DFT results

formula; space group; case; method; mean density of states in a window of roughly ±0.2 eV centred on E_F [states/eV per atom]
AgSb3O6; P2/m; lattice fixed to that of AgBi3O6; MS-B86bl; 0.239